DFT results

Within r²SCAN+rVV10 with HSE06 band edges, a F dopant on an O site in BaBi2O4 in C2/m (4i Wyckoff site with reduced coordinates (0.34, 0, 0.58)) is found to have a (+/−) charge transition level above the VBM of 3.26 eV and a (+/−) charge transition level below the CBM of 0.46 eV.